tungsten manganese boride (W<sub>2</sub>MnB<sub>4</sub>) [Immm] was studied in DFT-r2SCAN, where its net magnetic moment equals 0.00 μB/formula unit.

hafnium tantalum molybdenum sulfide (HfTaMoS<sub>6</sub>) [R3] was studied in r²SCAN+rVV10 (remark: another spin order may be lower), where its net magnetic moment equals 2.95 μB/formula unit.

La16Pd31PtB32C16 [I-42m] was studied in DFT-r2SCAN, where its net magnetic moment equals 0.00 μB/formula unit.

Within DFT-r2SCAN, CsMnCrS₂ [Cccm] is found to have a net magnetic moment of 0.00 μB/formula unit.

Within DFT-r2SCAN, Mo<sub>4</sub>CP<sub>2</sub> [Pbam] is found to have a net magnetic moment of 0.00 μB/formula unit.

chromium tantalum hafnium carbide (Cr<sub>2</sub>TaHfC<sub>4</sub>) [P2/m] was studied in r²SCAN+rVV10 (remark: not the ground state), where its net magnetic moment equals 4.39 μB/formula unit.

potassium manganese oxide (K<sub>3</sub>Mn<sub>6</sub>O<sub>13</sub>) [C2/m] was studied in DFT-r2SCAN (remark: another spin order may be lower), where its net magnetic moment equals 19.01 μB/formula unit.

Ge<sub>8</sub>Te<sub>7</sub>Se [R3m] was studied in r²SCAN+rVV10, where its net magnetic moment equals 0.00 μB/formula unit.

molybdenum manganese indium oxide (Mo<sub>4</sub>Mn<sub>2</sub>InO<sub>17</sub>) [P-3m1] was studied in PBE+U (remark: another spin order may be lower), where its net magnetic moment equals 8.57 μB/formula unit.

Within DFT-PBE, YMn3CoB [P6/mmm] is found to have a net magnetic moment of 6.76 μB/formula unit.

Within rVV10, niobium rhenium sulfide (NbReS<sub>4</sub>) [P-6m2] is found to have a net magnetic moment of 0.26 μB/formula unit.

chromium niobium oxide (CrNbO<sub>4</sub>) [I-4m2] was studied in r²SCAN+rVV10, where its net magnetic moment equals 3.0 μB/formula unit.

actinium ruthenium silicide (AcRu<sub>3</sub>Si<sub>2</sub>) [P6/mmm] was studied in DFT-r2SCAN, where its net magnetic moment equals 0.00 μB/formula unit.

Within HSEsol, strontium iron platinum oxide (Sr<sub>2</sub>FePtO<sub>6</sub>) [P4/mmm] (remark: another spin order may be lower) is found to have a net magnetic moment of 3.88 μB/formula unit.

Within DFT-r2SCAN, silver chromium oxide (AgCrO<sub>4</sub>) [Cmcm] is found to have a net magnetic moment of 0.00 μB/formula unit.

Within DFT-r2SCAN, Sc2Fe3Co [P4332] is found to have a net magnetic moment of 6.73 μB/formula unit.

Within DFT (LDA), tantalum vanadium tin selenide (Ta<sub>2</sub>VSnSe<sub>8</sub>) [P3m1] (remark: another spin order may be lower) is found to have a net magnetic moment of 1.07 μB/formula unit.

Within HLE17, cubic CsFeO<sub>2</sub> (remark: not the ground state) is found to have a net magnetic moment of 5.00 μB/formula unit.

Within DFT-r2SCAN, PbSc3N2 [P63/mmc] is found to have a net magnetic moment of 0.00 μB/formula unit.

the Co-Cu-Al compound CoCu<sub>3</sub>Al<sub>5</sub> [I-4m2] was studied in DFT-HSE06 (remark: another spin order may be lower), where its net magnetic moment equals 1.72 μB/formula unit.

Within DFT-r2SCAN, rubidium vanadium molybdenum oxide (RbVMoO<sub>6</sub>) [Pnma] is found to have a net magnetic moment of 0.00 μB/formula unit.

thorium copper silicide (ThCu<sub>2</sub>Si<sub>2</sub>) [I4/mmm] was studied in DFT-r2SCAN, where its net magnetic moment equals 0.00 μB/formula unit.

MgHf(BO3)2 [R-3] was studied in r²SCAN+rVV10, where its net magnetic moment equals 0.00 μB/formula unit.

Within DFT (LDA), calcium cobalt phosphide (CaCo<sub>2</sub>P<sub>2</sub>) [I4/mmm] is found to have a net magnetic moment of 1.00 μB/formula unit.

Within r²SCAN+rVV10, gallium tin bromide (GaSn<sub>2</sub>Br<sub>5</sub>) [Pbcn] is found to have a net magnetic moment of 0.00 μB/formula unit.

Within r²SCAN+rVV10, Sb<sub>2</sub>F<sub>5</sub> [P2] is found to have a net magnetic moment of 0.00 μB/formula unit.

Na<sub>3</sub>BaIO<sub>6</sub> [C2] was studied in DFT-r2SCAN, where its net magnetic moment equals 0.00 μB/formula unit.

Within DFT-r2SCAN, zirconium manganese phosphide (Zr<sub>2</sub>Mn<sub>4</sub>P<sub>3</sub>) [P-62m] is found to have a net magnetic moment of 0.00 μB/formula unit.

Within DFT-r2SCAN, the Ho-Zr-Al compound HoZrAl<sub>4</sub> [F-43m] (remark: 4f moments left out) is found to have a net magnetic moment of 0.00 μB/formula unit.

Within DFT-r2SCAN, strontium manganese vanadium oxide (Sr<sub>3</sub>MnVO<sub>7</sub>) [Amm2] (remark: another spin order may be lower) is found to have a net magnetic moment of 3.94 μB/formula unit.

Within r²SCAN+rVV10, cesium lutetium manganese sulfide (CsLuMnS<sub>3</sub>) [Cmcm] is found to have a net magnetic moment of 0.00 μB/formula unit.

rubidium barium tin telluride (Rb<sub>2</sub>BaSnTe<sub>4</sub>) [P2<sub>1</sub>/c] was studied in r²SCAN+rVV10, where its net magnetic moment equals 0.00 μB/formula unit.